## beta-cristobalite silicon(IV) oxide (space group I-42d)
PET-OMAD-S (machine-learned potential) results
volume of the conventional unit cell: 182.9 Å³
number of formula units Z: 4

## orthorhombic SnSiGe2 (space group Pmn2_1)
PET-OMat-S (machine-learned potential) results
cell volume: 207.1 Å³
number of formula units Z: 2